Boltzmann equation in r²SCAN gives Ba1 Co1 N2 Sr1 in C2/m a r2SCAN coherence fraction κC/(κP + κC) at 300 K of 10.87 % and a mean relative phonon linewidth at 300 K (r2SCAN) of 4.2 %.